DFT results

According to r2SCAN, CoNi$_2$Sc$_2$ (Immm) has an average Bader charge of Sc of 1.51 e, an average Bader charge of Co of -0.68 e and an average Bader charge of Ni of -1.17 e.
At the r2SCAN level, Cr$_3$Na$_3$S$_8$Sn (R$\bar{3}$m) shows an average Bader charge of Na of 0.86 e, an average Bader charge of Cr of 1.44 e, an average Bader charge of Sn of 1.69 e and an average Bader charge of S of -1.07 e.
According to r2SCAN, N$_2$O$_{11}$Sr$_2$Ti$_6$ (Cm) has an average Bader charge of Sr of 1.67 e, an average Bader charge of Ti of 2.26 e, an average Bader charge of O of -1.26 e and an average Bader charge of N of -1.50 e.
According to r2SCAN, Ag5Zn4 (I4/mmm) has an average Bader charge of Ag of -0.20 e and an average Bader charge of Zn of 0.25 e.
At the r2SCAN level, Ba$_3$In$_4$Zn (Pmmn) shows an average Bader charge of Ba of 1.18 e, an average Bader charge of Zn of -0.49 e and an average Bader charge of In of -0.77 e.
According to r2SCAN, Cu$_3$GaGe$_4$La$_2$ (P$\bar{4}$m2) has an average Bader charge of La of 1.53 e, an average Bader charge of Cu of -0.25 e, an average Bader charge of Ga of 0.08 e and an average Bader charge of Ge of -0.59 e.
According to r2SCAN, B$_4$MgNi$_4$ (P4$_2$/n) has an average Bader charge of Mg of 1.67 e, an average Bader charge of Ni of -0.02 e and an average Bader charge of B of -0.39 e.
According to r2SCAN, AuLaMgPt (R3m) has an average Bader charge of La of 1.61 e, an average Bader charge of Mg of 1.54 e, an average Bader charge of Pt of -1.79 e and an average Bader charge of Au of -1.36 e.
According to r2SCAN, P$_3$Sc$_2$Y (P$\bar{3}$m1) has an average Bader charge of Y of 1.82 e, an average Bader charge of Sc of 1.73 e and an average Bader charge of P of -1.76 e.
According to r²SCAN+rVV10, Cs$_4$O$_3$S$_4$V$_2$ (Pnma) has an average Bader charge of Cs of 0.83 e, an average Bader charge of V of 1.93 e, an average Bader charge of O of -1.04 e and an average Bader charge of S of -1.02 e.
According to r2SCAN, Sc$_2$Sn (P6$_3$/mmc) has an average Bader charge of Sc of 1.16 e and an average Bader charge of Sn of -2.32 e.
According to r²SCAN+rVV10, CsFeS$_2$ (Immm) has an average Bader charge of Cs of 0.83 e, an average Bader charge of Fe of 1.10 e and an average Bader charge of S of -0.96 e.
At the r2SCAN level, Ir$_2$Sn$_2$Sr (I4/mmm) shows an average Bader charge of Sr of 1.43 e, an average Bader charge of Ir of -1.25 e and an average Bader charge of Sn of 0.53 e.
According to r2SCAN, CdLi$_2$O$_4$Si (Pmn2$_1$) has an average Bader charge of Li of 0.90 e, an average Bader charge of Cd of 1.28 e, an average Bader charge of Si of 3.30 e and an average Bader charge of O of -1.59 e.
At the r2SCAN level, In$_6$SrY (P4/mmm) shows an average Bader charge of Sr of 1.23 e, an average Bader charge of Y of 1.47 e and an average Bader charge of In of -0.45 e.
At the r2SCAN level, Al$_2$CaZn$_5$ (Immm) shows an average Bader charge of Ca of 1.39 e, an average Bader charge of Zn of -0.59 e and an average Bader charge of Al of 0.79 e.
At the r2SCAN level, Na2FeN2 (Ibam) shows an average Bader charge of Na of 0.84 e, an average Bader charge of Fe of 1.24 e and an average Bader charge of N of -1.46 e.
According to r2SCAN, CuMnRhZn (I$\bar{4}$m2) has an average Bader charge of Mn of 0.74 e, an average Bader charge of Rh of -0.84 e, an average Bader charge of Cu of -0.13 e and an average Bader charge of Zn of 0.22 e.
At the r2SCAN level, As$_2$O$_2$TiY$_2$Zn (P$\bar{4}$m2) shows an average Bader charge of Y of 2.12 e, an average Bader charge of Ti of 1.29 e, an average Bader charge of Zn of 0.16 e, an average Bader charge of As of -1.41 e and an average Bader charge of O of -1.43 e.
According to r2SCAN, Ag$_5$In$_2$Sn (I4/mmm) has an average Bader charge of Ag of -0.16 e, an average Bader charge of In of 0.31 e and an average Bader charge of Sn of 0.20 e.
According to r²SCAN+rVV10, C$_{24}$H$_{24}$Cu$_2$N$_6$O$_{12}$ (P$\bar{1}$) has an average Bader charge of N of -0.58 e, an average Bader charge of H of 0.20 e, an average Bader charge of Cu of 1.22 e, an average Bader charge of C of 0.31 e and an average Bader charge of O of -0.92 e.
According to r2SCAN, Pt$_3$RhSb$_8$ (R$\bar{3}$) has an average Bader charge of Rh of -0.60 e, an average Bader charge of Pt of -0.89 e and an average Bader charge of Sb of 0.41 e.
According to r²SCAN+rVV10, GaTe$_4$Y$_5$ (I4/m) has an average Bader charge of Y of 1.65 e, an average Bader charge of Ga of -2.22 e and an average Bader charge of Te of -1.51 e.
According to r2SCAN, Pd7Pt5 (Cm) has an average Bader charge of Pd of 0.08 e and an average Bader charge of Pt of -0.11 e.
According to r2SCAN, AuGaV (P2$_1$/m) has an average Bader charge of V of 0.82 e, an average Bader charge of Au of -1.00 e and an average Bader charge of Ga of 0.19 e.
According to r2SCAN, Ti4CSe5 (C2/m) has an average Bader charge of Ti of 1.66 e, an average Bader charge of C of -2.06 e and an average Bader charge of Se of -0.91 e.
At the r²SCAN+rVV10 level, PuRb$_2$Te$_4$Zr (P2/m) shows an average Bader charge of Rb of 0.77 e, an average Bader charge of Pu of 1.51 e, an average Bader charge of Zr of 1.73 e and an average Bader charge of Te of -1.19 e.
At the r2SCAN level, AlScZn$_{11}$ (C2/m) shows an average Bader charge of Sc of 1.51 e, an average Bader charge of Zn of -0.23 e and an average Bader charge of Al of 1.07 e.
At the r2SCAN level, Ag$_4$STe (C2/c) shows an average Bader charge of Ag of 0.29 e, an average Bader charge of Te of -0.37 e and an average Bader charge of S of -0.79 e.
According to r2SCAN, Ag$_4$MgSc (Cmmm) has an average Bader charge of Sc of 1.57 e, an average Bader charge of Mg of 1.57 e and an average Bader charge of Ag of -0.78 e.
According to r2SCAN, Cr$_2$GaSe$_8$V$_2$ (Imm2) has an average Bader charge of Ga of 1.08 e, an average Bader charge of Cr of 1.24 e, an average Bader charge of V of 1.39 e and an average Bader charge of Se of -0.79 e.
According to r2SCAN, BCo$_2$HfSi (I4mm) has an average Bader charge of Hf of 1.80 e, an average Bader charge of Co of -0.49 e, an average Bader charge of Si of 0.00 e and an average Bader charge of B of -0.82 e.